DFT results

La2RhIrGa (P4/nmm)
functional: r2SCAN
states at the Fermi level: 0.42 per eV per atom

Fe3Ta2Se8 (Pbam)
functional: r2SCAN
states at the Fermi level: 0.18 per eV per atom

Sc5Ga3Al (P63/mcm)
functional: r2SCAN
states at the Fermi level: 0.59 per eV per atom

V6Mn5Ni (Immm)
functional: r2SCAN
states at the Fermi level: 0.63 per eV per atom

Zr4TiIn5 (P4/mmm)
functional: r2SCAN
states at the Fermi level: 0.54 per eV per atom

VCoNi14 (Amm2)
functional: r2SCAN
states at the Fermi level: 1.13 per eV per atom

Pd2CuAu3In3 (P-62m)
functional: r2SCAN
states at the Fermi level: 0.27 per eV per atom

TiCo2 (P63/mmc)
functional: r2SCAN
states at the Fermi level: 1.09 per eV per atom

HfZrGe2 (R-3m)
functional: r2SCAN
states at the Fermi level: 0.21 per eV per atom

LaCo2Ga3 (Cmcm)
functional: r2SCAN
states at the Fermi level: 0.31 per eV per atom

PrAuSb2 (P4/nmm)
functional: r²SCAN+rVV10
states at the Fermi level: 0.29 per eV per atom

Ta2NiZn3 (P63/mmc)
functional: r2SCAN
states at the Fermi level: 0.62 per eV per atom